r2SCAN+SOC gives Y2LuHf3Ir6 intermetallic [Immm, No. 71] a V/N of 18 A^3/atom.
r2SCAN with HSE06 band edges predicts that C on N's site in Al17O21N3 [P1] (site 1a at 0.48 0.24 0.51) has a (0/−1) defect level above the top of the valence band of 3.08 eV and a (0/−1) defect level below the bottom of the conduction band of 2.79 eV.
r2SCAN+rVV10 gives the tetragonal AgInS2(103)/tetragonal AgInSe2(103) heterointerface, lattice match 3 (remark: not checked against measurements) a VBO (film − the substrate) of -0.24 eV and a CBO (film − the substrate) of 0.21 eV.
r2SCAN+rVV10 predicts that Pm-3m ZrRh3(111) on Fm-3m Ir(111) has an ideal work of separation of 5.68 J m⁻², a shortest nearest-neighbour distance across the interface of 2.70 Å and a Φ(film) − Φ(substrate) of -1.05 eV.
r2SCAN+rVV10 gives KAgCuBr5 (potassium silver copper bromide) [C2/c, No. 15] a d_NN(Cu–Br) of 2.36 Å, a d_NN(Ag–Br) of 2.58 Å and a d_NN(K–Br) of 3.31 Å.
r²SCAN predicts that Eu3H3O8V [P21/m, No. 11] has a Fermi-level density of states of 0.92 per eV per atom.
r²SCAN gives ScNi3Si2 (scandium nickel silicide) [P6/mmm, No. 191] a CIE L* of 71, a color coordinate a* of 1, a b* of 0.00 and a CIELAB chroma of 1.
r²SCAN gives the (100) facet of CoIrZn6 intermetallic [Pmm2, No. 25] (outermost layer CoZn3, subsurface IrZn3 and, on the other side, outermost layer IrZn3, subsurface CoZn3) a γ_avg of 1.22 J m⁻² and a mean direction-averaged surface stress (tensile positive) of 3.2 N/m.
r²SCAN gives Heusler Ru2SnTi [Fm-3m, No. 225] a 1D u_rms(Ru) at 0 K of 0.031 Å, a 1D u_rms(Ti) at 0 K of 0.040 Å and a 1D u_rms(Sn) at 0 K of 0.030 Å.
r²SCAN gives KLi2Sc3S6 (potassium lithium scandium sulfide) [C2/m, No. 12] a hull distance of 53 meV per atom, a cohesion energy of 4.79 eV per atom and a crystal density of 2.59 g/cm³.
r²SCAN gives Cu2PtAl intermetallic [I-4m2, No. 119] an intensity reflection coefficient at 450 nm of 49 %, an intensity reflection coefficient at 550 nm of 61 %, an intensity reflection coefficient at 633 nm of 68 % and an intensity reflection coefficient at 650 nm of 69 %.
HSE gives Ni6CrO8 (nickel chromium oxide) [Cmmm, No. 65] a maximum phonon frequency ω_max at Γ (HSE06, no NAC) of 612 cm⁻¹, an integrated molar absorption coefficient of the strongest IR line at the HSE06 level of 1910 km/mol per formula unit, a volume-normalized sum of all IR mode intensities calculated with HSE06 of 59.99 km/mol per Å³, a HSE06 intensity of the strongest IR band as a share of the total IR intensity of 22 % and a position of the strongest IR peak (HSE06) of 440 cm⁻¹.
r2SCAN+rVV10 predicts that PbIn2ThTe4 [P2/m] has a calculated smallest direct gap including spin–orbit coupling (SOC) of 0.49 eV.
r²SCAN predicts that Sc6Co7Al16 [Fm-3m] (remark: metallic, and in good metals electrons carry most of the heat) has a Pugh's ratio B/G of 1.46, a longitudinal wave velocity of 7.64 km s⁻¹, a transverse wave speed c_T of 4.57 km s⁻¹, an average elastic wave velocity v_m of 5.06 km s⁻¹, a Debye temperature of 613 K and a minimal lattice thermal conductivity (k_min) of 1.5 W m⁻¹ K⁻¹.
r²SCAN gives ScIn2N3 (scandium indium nitride) [P-3m1, No. 164] ((0001) biaxial strain, ε = -0.5%) (remark: without LO-TO splitting) a highest phonon wavenumber at q = 0 (without LO–TO splitting) of 609 cm⁻¹.
r²SCAN gives BrI2Na3 [I4/mmm, No. 139] a formation energy of -1.7 eV per atom.
r2SCAN+U+rVV10 gives RbTlNiCl6 (rubidium thallium nickel chloride) [P312, No. 149] a magnitude of C_Q(Cl) of 23.2 MHz and a maximum chlorine nuclear quadrupole resonance (NQR) frequency of 12.7 MHz.
r2SCAN+rVV10 predicts that Ba5CaTe6 (barium calcium telluride) [C2/m, No. 12] (at T = 600 K) has a phonon thermal conductivity of 1.7 W m⁻¹ K⁻¹, a lattice thermal conductivity without isotope scattering of 1.7 W m⁻¹ K⁻¹, a lattice thermal conductivity κ_L for 100 nm grains of 1.4 W m⁻¹ K⁻¹, a lattice thermal diffusivity α_L of 1.7 mm²/s, a ρc_v of 1.00 MJ/(m³ K) and a mode-heat-capacity-weighted average anharmonic linewidth as a percentage of frequency of 3.8.
r²SCAN predicts that H6Rb2Si [Fm-3m, No. 225] has a compression modulus of 19 GPa.
TM predicts that B2NNi2Sr [I4/mmm, No. 139] (same cell size and shape as SrRh2B2N) has a near-Fermi-level density of states (DOS, window half-width ≈ 0.2 eV) of 0.556 states/eV per atom.
r²SCAN gives CLa2N2O2 [P-3m1, No. 164] a V/N of 17 A^3/atom.
r²SCAN gives the interface between TiAl2 and AlN(000-1) a γ_int of 1.76 J m⁻².
r²SCAN predicts that MnSc2NpO8 [Cmmm] has a hull distance of 60 meV per atom, a cohesion energy of 6.27 eV per atom, a crystal density of 5.99 g/cm³ and a formation energy per atom including spin-orbit coupling of -3.095 eV per atom.
r2SCAN+rVV10 predicts that Sr3Y4Te8 [C2/m] has a DOS at the Fermi level (SOC included) of 0.30 per eV per atom.
r²SCAN predicts that Sc4Pt5Cu intermetallic [P4/mmm, No. 123] has a mean atoms-in-molecules (AIM) charge on Sc of 1.68 e, a mean atoms-in-molecules (AIM) charge on Pt of -1.38 e and a mean atoms-in-molecules (AIM) charge on Cu of 0.21 e.
r2SCAN+rVV10 predicts that copper(II) fluorosulfate [P-1, No. 2] has an effective DOS N_v (T = 300 K) of 1.2e+21 cm^-3 and a separation of the two highest valence bands in the VBM spin channel of 0.54 eV.
r²SCAN predicts that Zr5Al2Sn intermetallic [I4/mcm, No. 140] has an average Bader volume of Zr of 18.9 Å^3, an average Bader volume of Al of 22.9 Å^3 and an average Bader volume of Sn of 31.1 Å^3.
r2SCAN + spin-orbit coupling gives TaFe9Al2 intermetallic [P4/mmm, No. 123] a magnetic polarization J (spin only) of 1.54 T.
r²SCAN gives Sr8CuIn2 intermetallic [C2/m, No. 12] an elastic stiffness constant C46 of 3.3 GPa.
r²SCAN gives the complex formed by a Si atom occupying a Sc lattice site and a Sc-site vacancy in cubic scandium oxide [Ia-3, No. 206] a metastable (0/−1) defect level above the top of the valence band of 1.09 eV, a metastable (−1/−2) defect level above the top of the valence band of 0.78 eV and a metastable (−3/−4) defect level above the top of the valence band of 4.85 eV.
r²SCAN gives Ca3YSn12 [P4/mmm] a mean atoms-in-molecules (AIM) charge on Ca of 1.33 e, a mean atoms-in-molecules (AIM) charge on Y of 1.56 e and a mean atoms-in-molecules (AIM) charge on Sn of -0.46 e.
r2SCAN + spin-orbit coupling gives hole transport in YZnInSe3 (yttrium zinc indium selenide) [Cmcm, No. 63] a thermopower at 300 K for a doping level of 1e+18 cm⁻³ of 509 uV/K, a thermopower at 300 K for a doping level of 1e+19 cm⁻³ of 312 uV/K, a thermopower at 300 K for a doping level of 1e+20 cm⁻³ of 131 uV/K and a thermopower at 300 K for a doping level of 1e+21 cm⁻³ of 22 uV/K.